Simulation summary

monoclinic GdTaO4(001) contacted by tetragonal MoO2(101) by r2SCAN+rVV10 with HSE06 band edges (remark: this method failed a lab check: a barrier's change between two metals on one substrate; 4f levels left out) -> electron Schottky barrier 0.99 eV, hole Schottky barrier 4.61 eV
Os2RbO8 (P-1) by HSE06 -> largest sphere-integrated Os moment magnitude 0.17 Bohr magnetons